r2SCAN gives LaRh2P (Cmcm, no. 63) a mean atomic volume of 18.3 Å^3/atom.